{"compound": "MgHgS2", "space_group": "Pmn21", "method": "a photovoltaic cell's simulation (drift-diffusion, with HSE06's gap and AMSET on r²SCAN's bands)", "cell efficiency under the laser at 450 nm [%]": 44.4, "fill factor under the laser at 450 nm [%]": 86, "short-circuit current per watt under the laser at 450 nm [mA/W]": 352, "open-circuit voltage under the laser at 450 nm [V]": 1.46}